* CaAg2Bi2 (space group Cmcm, no. 63): r2SCAN+rVV10 ⟨V_Bader⟩(Ca) 14.8 Å³, ⟨V_Bader⟩(Ag) 20.2 Å³, ⟨V_Bader⟩(Bi) 34.7 Å³
* BaPd2P3 (space group P21/c, no. 14): DFT-r2SCAN ⟨V_Bader⟩(Ba) 28.6 Å³, ⟨V_Bader⟩(Pd) 22.6 Å³, ⟨V_Bader⟩(P) 20.7 Å³
* Ta2MoTe6 (space group C2/m, no. 12): r2SCAN+rVV10 ⟨V_Bader⟩(Ta) 15.2 Å³, ⟨V_Bader⟩(Mo) 16.8 Å³, ⟨V_Bader⟩(Te) 32.6 Å³
* Cu2InIrO6 (space group C2/c, no. 15): r2SCAN+U ⟨V_Bader⟩(Cu) 11.3 Å³, ⟨V_Bader⟩(In) 11.9 Å³, ⟨V_Bader⟩(Ir) 11.1 Å³, ⟨V_Bader⟩(O) 12.1 Å³
* C6H6IKO4S (space group P21/c, no. 14): r2SCAN+rVV10 ⟨V_Bader⟩(K) 18.9 Å³, ⟨V_Bader⟩(H) 5.2 Å³, ⟨V_Bader⟩(C) 11.5 Å³, ⟨V_Bader⟩(O) 17.7 Å³, ⟨V_Bader⟩(S) 5.0 Å³, ⟨V_Bader⟩(I) 43.5 Å³
* KYZnTe3 (space group Cmcm): r2SCAN+rVV10 ⟨V_Bader⟩(K) 22.4 Å³, ⟨V_Bader⟩(Y) 16.2 Å³, ⟨V_Bader⟩(Zn) 16.3 Å³, ⟨V_Bader⟩(Te) 46.5 Å³
* La4PtAg2In (space group R-3m): DFT-r2SCAN ⟨V_Bader⟩(La) 24.0 Å³, ⟨V_Bader⟩(Pt) 33.0 Å³, ⟨V_Bader⟩(Ag) 28.9 Å³, ⟨V_Bader⟩(In) 33.1 Å³
* HfNiGa (space group P-62c): DFT-r2SCAN ⟨V_Bader⟩(Hf) 13.7 Å³, ⟨V_Bader⟩(Ni) 16.0 Å³, ⟨V_Bader⟩(Ga) 15.8 Å³
* Rb2LiInF6 (space group Fm-3m, no. 225): DFT-r2SCAN ⟨V_Bader⟩(Rb) 22.6 Å³, ⟨V_Bader⟩(Li) 3.3 Å³, ⟨V_Bader⟩(In) 10.8 Å³, ⟨V_Bader⟩(F) 14.7 Å³
* Nb6MnGa (space group Pm-3, no. 200): DFT-r2SCAN ⟨V_Bader⟩(Nb) 17.2 Å³, ⟨V_Bader⟩(Mn) 16.1 Å³, ⟨V_Bader⟩(Ga) 18.2 Å³
* Cu2HgSiS4 (space group I-42m, no. 121): DFT-r2SCAN ⟨V_Bader⟩(Cu) 13.7 Å³, ⟨V_Bader⟩(Hg) 23.1 Å³, ⟨V_Bader⟩(Si) 6.2 Å³, ⟨V_Bader⟩(S) 24.2 Å³
* Na2CoGeO4 (space group Pmn21, no. 31): r2SCAN+U ⟨V_Bader⟩(Na) 8.8 Å³, ⟨V_Bader⟩(Co) 12.2 Å³, ⟨V_Bader⟩(Ge) 8.2 Å³, ⟨V_Bader⟩(O) 17.1 Å³